Simulation summary

compound & space group & case & functional & remark & result & experimental value \\
\hline
Ca1 Sn4 Te5 & Immm, orthorhombic & - & r²SCAN+rVV10 & - & 44 component of the elastic stiffness tensor in Voigt notation 15.0 GPa; 55 component of the elastic stiffness tensor in Voigt notation 60.2 GPa; 66 component of the elastic stiffness tensor in Voigt notation 16.3 GPa & - \\
black P & - & - & r²SCAN with spin–orbit coupling & The undoped crystal's own electrons and holes change the coefficient by 10 μV/K or more up to 10¹⁹ per cm³ at 300 K, up to 10¹⁹ at 600 K and up to 10²⁰ at 900 K, and the second set's often at heavier doping and lower temperature too. Those values, of which some even have their sign reversed, hang on the gap, and on giving electrons and holes the same relaxation time. r2SCAN can close a real gap. HSE06 gives these bands a gap of 0.41 eV & thermoelectric power of the undoped crystal parallel to the c axis at 300 K 11 μV/K; thermoelectric power of the undoped crystal parallel to the c axis at 600 K 9 μV/K; thermoelectric power of the undoped crystal parallel to the c axis at 900 K -3 μV/K & - \\
Li2 Pu1 Sc1 Se4 & P2/m, monoclinic & - & HSE06 & - & calculated energy gap 1.39 eV & - \\
Dy1 Pr1 S3 & Pnma, orthorhombic & - & r²SCAN shifted to the HSE06 gap & - & real part of the refractive index for E ∥ a at 589 nm 2.81; nb(589 nm) 2.86; refractive index for 589 nm light polarised parallel to the c-axis 2.85 & - \\
YCuAl & P-62m & - & r²SCAN & - & optical absorption per unit volume of a small spherical particle in water between 400 and 700 nm 17 μm²/μm³; optical absorption per unit volume of a small spherical particle in water between 700 and 1350 nm 5.6 μm²/μm³ & - \\
F6 Na1 Re1 Tl1 & P3̄1c, trigonal & - & r²SCAN & - & electron density-of-states effective mass 37 m₀; effective density of states at the conduction band edge at 300 K 5.7e+21 per cm³; CB1–CB2 separation within the CBM spin channel 0.01 eV; hole density-of-states effective mass 34 m₀; NV (300 K) 4.9e+21 per cm³; VB1–VB2 splitting in the spin channel of the VBM 0.00 eV & - \\
As1 B4 P3 & Cm, monoclinic & - & HISS & - & B0 175 GPa & - \\
1T-ZrSe₂ & P3̄m1, trigonal & point defect Ta_{Zr} & r²SCAN+rVV10 with HSE06 band edges & - & zero-phonon energy for hole capture at a centre of charge 0 0.71 eV; dFC (hole capture, initial charge state 0) 0.14 eV; Eem (radiative h⁺ capture, initial charge 0) 0.57 eV; emission linewidth at 300 K for hole capture by the 0 charge state 0.20 eV & - \\
Hf1 S2 & P6₃/mmc, hexagonal & - & r²SCAN+rVV10 & - & electron band mass 0.53 m₀ & - \\
GeSiS3 & P21/c & holes & HSE06 with spin–orbit coupling & - & maximum power factor per unit relaxation time (PF/τ) at 300 K 13 ×10¹⁰ W/(m K² s); maximum power factor per unit relaxation time (PF/τ) at 600 K 26 ×10¹⁰ W/(m K² s); maximum power factor per unit relaxation time (PF/τ) at 900 K 31 ×10¹⁰ W/(m K² s) & - \\
IrPd2PtCu4As & Amm2 & - & r²SCAN+rVV10 & - & calculated density 12.50 g cm⁻³; energy above the convex hull of competing phases 128 meV/atom; cohesive energy of the solid 4.78 eV/atom; electronic density of states at the Fermi level N(EF) 0.34 per eV per atom & - \\
C₂₆H₂₀N₆O₁₂ & P1̄, triclinic & - & r²SCAN+rVV10 & - & enthalpy of formation -0.18 eV/atom & - \\
Br3 Cl1 Ir1 & Cc, monoclinic & - & r²SCAN+D3(BJ) & - & atomic volume 26.3 Å3/atom & - \\
Ca11 In1 Sb9 & Iba2, orthorhombic & - & r²SCAN+rVV10 & - & enthalpy of formation -1.17 eV/atom & - \\
Ge1 K1 Lu1 Se3 & P2₁/m, monoclinic & - & r²SCAN+rVV10 & - & occupation n_3p per K atom 6.0; occupied K 3p band centre relative to the VBM -14.03 eV; occupation n_5d per Lu atom 1.9; occupation n_4f per Lu atom 14; occupied Lu 4f band centre relative to the VBM -4.55 eV; occupation n_4s per Ge atom 1.7 & - \\
AgSn2(PO4)3 & R-3c & neutral O vacancy, site 36f at 0.03 0.21 0.19, O-rich & r²SCAN & - & ΔEf 4.41 eV & - \\
Hf1 Mo8 Nb2 & C2/m, monoclinic & - & r²SCAN & - & plasma frequency ωp 6.17 eV; r.m.s. Fermi speed 6.97 ×10⁵ m/s; resistivity–mean free path product (ρλ) 9.57 ×10⁻¹⁶ Ω m²; minimum plasma frequency 5.32 eV; highest plasma frequency ωp in any direction 6.63 eV; resistivity scaling figure of merit ρλ for the best axis 8.57 ×10⁻¹⁶ Ω m² & - \\
beta-MgPd₃ (1 1 1) surface & - & MgPd₃-terminated, with MgPd₃ beneath & r²SCAN & - & average surface stress (fxx + fyy)/2 (positive in tension) 1.7 N/m & - \\
S8 Sc5 Y3 & R3̄m, rhombohedral & - & r²SCAN & - & B0 103 GPa & - \\
double perovskite La₂ZnTiO₆ & - & point defect Nb_{Ti} & HSE06 & further charges may be stable & E(+1/0) - E_VBM 3.76 eV; E_CBM - E(+1/0) 0.93 eV & - \\
Sc1 Si4 Ta1 Zr4 & P4/m, tetragonal & - & WC & doubtful: it includes the strain energy of another functional's geometry & enthalpy of formation -0.88 eV/atom & - \\
YZr2Cu4Si4 & Immm & - & r²SCAN & - & ε″ (interband, 3 eV) 17; ε″ (interband, 5 eV) 10 & - \\
Mg2SiO4 & Fddd & - & r²SCAN+D3(BJ)-ATM & - & enthalpy of formation -3.02 eV/atom & Mg2SiO4 (Pnma): formation enthalpy = -3.2189 eV/atom (298 K) \\
alpha-quartz SiO2 & P3221 & interstitial Na & HSE06 & - & total magnetization for charge state q = +1 0 μB & - \\